{"formula": "Ni₂₀P₆V₃", "sg": "Fm-3m", "xc": "r²SCAN", "G [GPa]": 72, "E-modulus [GPa]": 193}
{"formula": "TiSi2 on AlGaN2(10-10)", "xc": "r2SCAN with HSE06 band edges", "remark": "this method failed its lab check", "Schottky barrier to the conduction band [eV]": 0.84, "Schottky barrier to the valence band [eV]": 3.34}
{"formula": "Ca₃InP₃", "sg": "Pnma", "case": "Li incorporated on the Ca sublattice (LiCa), crystallographic site 4c, frac. coords. [0.27, 0.25, 0.29]", "xc": "DD-RSH-CAM", "remark": "further charges may be stable", "(0/−1) defect level above the top of the valence band [eV]": 0.12, "(0/−1) defect level below the bottom of the conduction band [eV]": 1.70}
{"formula": "Pd₅ScTe", "sg": "P4/mmm", "xc": "r²SCAN", "real part of the relative permittivity at 633 nm": -3.6, "Im(ε) at 633 nm": 28}
{"formula": "GaK₃Sb₂", "sg": "Ibam", "xc": "r2SCAN+rVV10", "potassium 3p occupation number per atom": 6.0, "occupied K 3p band centre relative to the VBM [eV]": -14.74, "gallium 4s occupation number per atom": 1.2, "occupied Ga 4s band centre relative to the VBM [eV]": -6.08, "gallium 4p occupation number per atom": 2.1, "antimony 5s occupation number per atom": 1.6}
{"formula": "Ba₂O₈V₃", "sg": "Pba2", "xc": "r2SCAN+U", "volume [Å³ per atom]": 15.6}
{"formula": "I-42d ZnCN2(110) on P63/mmc MnTe(11-20)", "xc": "r2SCAN+rVV10", "interface separation energy [J m-2]": 0.55, "shortest film–substrate distance [angstrom]": 2.12, "interface dipole Δ [eV]": 0.47}
{"formula": "ScTe₂", "sg": "C2/m", "xc": "r2SCAN+rVV10", "interband part of Im ε(ω) at a photon energy of 3 eV": 19, "interband part of Im ε(ω) at a photon energy of 5 eV": 7.8}
{"formula": "V2AlFe5", "sg": "C222", "xc": "PBEsol+DMFT", "largest screened d-shell local moment in the paramagnetic phase [μ_B]": 1.584, "maximum instantaneous local moment of a d shell [μ_B]": 2.267}
{"formula": "cubic indium arsenide (111)A on top of hexagonal cadmium selenide (0001)B", "xc": "r2SCAN+rVV10", "interface separation energy [J m-2]": 1.33, "shortest film–substrate distance [angstrom]": 2.59, "interface dipole Δ [eV]": -0.04}
{"formula": "GaNi₂Zr", "case": "film, in (110) orientation,, ~8 Å thick, outermost Ga replaced by Ge", "xc": "r²SCAN", "WF [eV]": 3.74}
{"formula": "junitoite (CaZn₂Si₂O₇·H₂O)", "xc": "r²SCAN", "Zn quadrupolar coupling magnitude [MHz]": 9.18, "highest NQR transition frequency for Zn [MHz]": 2.53, "main component Vzz of the EFG tensor at H [×10²¹ V/m²]": 3.53, "EFG asymmetry parameter η at the H site": 0.14, "H quadrupolar coupling magnitude [MHz]": 0.244, "highest NQR transition frequency for H [MHz]": 0.192}
{"formula": "AgGa₅Mg₄", "sg": "P4/mmm", "case": "(101) slab, d_slab = 8.9 Å", "xc": "BEEF-vdW", "remark": "doubtful: the cells may differ in a second way, such as a distortion that only some of them made, so their differences needn't come from the stated change", "WF [eV]": 4.04}
{"formula": "InₓGa₁₋ₓN (x = 0.25)/In₀.₁₈₇₅Al₀.₃₁₂₅Ga₀.₅N heterostructure, coherently strained to (0001)-oriented In₀.₂₅Ga₀.₇₅N", "xc": "HSE06 + spin-orbit coupling", "conduction-band edge of the second layer above that of the first layer [eV]": 0.467, "calculated Eg(first layer) [eV]": 2.259, "calculated Eg(second layer) [eV]": 2.954}
{"formula": "amorphous Si–C (62 at.% Si and 38 at.% C, 2.280 g/cm3)", "xc": "r2SCAN+rVV10", "remark": "a learned potential made the glass; this method failed its lab check; its conductivities tend to be low", "Allen–Feldman (AF) thermal conductivity at room temperature [W m-1 K-1]": 0.783, "thermal diffusivity α at room temperature [mm²/s]": 0.455}
{"formula": "V2NbRu", "sg": "P4/mmm", "xc": "optPBE-vdW", "density of electronic states g(E) within roughly 0.4 eV on either side of the Fermi level [states/eV per atom]": 0.735}
{"formula": "Dy₂HfS₅", "sg": "Pnma", "case": "T/K = 600", "xc": "r²SCAN", "a-axis lattice thermal conductivity of a single 100 nm grain [W m-1 K-1]": 1.1, "κL along b in a single 100 nm grain [W m-1 K-1]": 1.5, "intragrain lattice thermal conductivity along c for a grain size of 100 nm [W m-1 K-1]": 1.5}
{"formula": "Ba2ZnHgO4", "sg": "P2/m", "case": "1 + 1 superlattice", "xc": "GGA-PBEsol", "ΔHf [eV per atom]": -1.83}
{"formula": "BaCs₄Se₉Sn₃", "sg": "R3", "xc": "r2SCAN+rVV10", "ΔE_hull [meV per atom]": 0.0, "energy of cohesion [eV per atom]": 3.52, "ρ [g/cm^3]": 4.69, "heat of formation with spin-orbit effects included [eV per atom]": -1.160}
{"formula": "F₆GaV", "sg": "R-3", "xc": "r2SCAN+U", "V quadrupolar coupling magnitude [MHz]": 10.3, "highest NQR transition frequency for V [MHz]": 2.20, "main component Vzz of the EFG tensor at F [×10²¹ V/m²]": 12.3, "EFG asymmetry parameter η at the F site": 0.11}
{"formula": "Sc5ZrCo4", "sg": "P4/mmm", "xc": "r²SCAN", "G [GPa]": 53}
{"formula": "WReSSe3", "sg": "Pmn21", "case": "sheet, 1 layer", "xc": "r2SCAN+rVV10+SOC", "remark": "doubtful: the cells may differ in a second way, such as a distortion that only some of them made, so their differences needn't come from the stated change", "energy of cleavage [J m-2]": 0.40}
{"formula": "KSe₂Y", "sg": "P-3m1", "xc": "mTASK", "calculated band-gap energy [eV]": 3.67}
{"formula": "zinc-blende SZn", "case": "Zn antisite on the S site (ZnS)", "xc": "r2SCAN with HSE06 band edges", "spectral width of the emission at room temperature (h⁺ capture, initial q = +1) [eV]": 0.41}
{"formula": "AgAlSnS4", "sg": "Imma", "xc": "r²SCAN", "ρ [g/cm^3]": 4.39, "decomposition energy (negative if stable) [meV per atom]": 17, "energy of cohesion [eV per atom]": 3.78}
{"formula": "Ti6C2N", "sg": "P42/mnm", "xc": "r²SCAN", "titanium 3d occupation number per atom": 2.8, "DOS-weighted average of E − EF over occupied Ti 3d states [eV]": -1.88, "carbon 2p occupation number per atom": 3.4, "DOS-weighted average of E − EF over occupied C 2p states [eV]": -3.41, "nitrogen 2p occupation number per atom": 4.2, "DOS-weighted average of E − EF over occupied N 2p states [eV]": -5.13}
{"formula": "F₈GaMnNa₂", "sg": "Cmmm", "xc": "r2SCAN+U", "ΔE_hull [meV per atom]": 29, "ρ [g/cm^3]": 3.56}
{"formula": "MgAlSiP3", "sg": "Cm", "case": "temperature: 300", "xc": "r²SCAN", "c-axis κ_lat at room temperature from first-principles Boltzmann transport (r²SCAN) [W m-1 K-1]": 30.89}
{"formula": "BO₉Tb₃W", "sg": "P6₃", "case": "W antisite on the Tb site (WTb)", "xc": "r2SCAN with HSE06 band edges", "unpaired electron count excluding 4f shells at charge +3": 0.00, "unpaired electron count excluding 4f shells at charge +2": 1, "unpaired electron count excluding 4f shells at charge +1": 2, "unpaired electron count excluding 4f shells at charge 0": 3, "unpaired electron count excluding 4f shells at charge -2": 1}
{"formula": "CoMn₂Pt₈", "sg": "C2/m", "xc": "r²SCAN", "net magnetization [μ_B/atom]": 0.28}
{"formula": "NiO₄V", "sg": "C2/c", "xc": "r²SCAN", "maximum local magnetic moment [μ_B]": 0.89, "saturation magnetization [T]": 0.00, "ferromagnetic stabilization energy relative to the lowest competing magnetic order [meV per magnetic atom]": -2}
{"formula": "Sc3Ga5O12", "sg": "Ia-3d", "xc": "r2SCAN, averaged at 300 K, over all directions", "mean hole effective mass mh* [m0]": 4.74}